First-principles data

When tetragonal YAu₂Mg₂ intermetallic (I4/mmm) is calculated with r2SCAN+SOC, the unit cell volume (10 atoms) is 211.6 Å³.
We ran DFT (PBEsol) on Mn4NbGa3 (I4/mmm) and found that its cell volume V (Z = 2) is 202.5 Å³.
When Sc3As2Te (P63/mmc) is calculated with r2SCAN meta-GGA, the unit cell volume (Z = 2) is 264.5 Å³ and the volume per atom is 22.04 Å³.
We ran DFT (PBEsol) on Ag2V3S6Se (P-62m) and found that its volume of the conventional unit cell is 197.5 Å³ and its number of formula units Z is 1.
When tetragonal PbTi₂HfO₆ (lead titanium hafnium oxide) (P4/mmm) is calculated with MACE-MPA-0 (machine-learned potential), the volume of the conventional unit cell is 118.3 Å³, the number of formula units Z is 1 and the volume per atom is 11.83 Å³.
We ran DFT-LDA on hexagonal Hf₂GeN (P6₃/mmc) and found that its volume of the conventional unit cell is 116.5 Å³ and its number of atoms in the cell is 8.
When IrS2 (P42/mnm) is calculated with DFT (PBE), the unit cell volume (6 atoms) is 107.4 Å³ and the volume per atom is 17.90 Å³.
We ran DFT (PBE) on bcc Au and found that its cell volume V (2 atoms) is 35.99 Å³.
When rhombohedral PbSi₇C₃Ge₅ (R3m) is calculated with HSE06 hybrid DFT, the cell volume V (hexagonal axes) is 864.2 Å³ and the number of atoms in the cell is 48.
When rhombohedral BiSbAsTe₃SI (R3m) is calculated with rev-vdW-DF2, the cell volume V (hexagonal axes, Z = 3) is 746.9 Å³.
When monoclinic LaZnGe₂ (lanthanum zinc germanide) (P2₁/m) is calculated with r2SCAN meta-GGA, the conventional cell volume is 172.2 Å³, the number of formula units Z is 2 and the volume per atom is 21.52 Å³.
When tetragonal LaPt₂Ge₂ (lanthanum platinum germanide) (I4/mmm) is calculated with rev-vdW-DF2, the cell volume V (10 atoms) is 201.5 Å³ and the volume per atom is 20.15 Å³.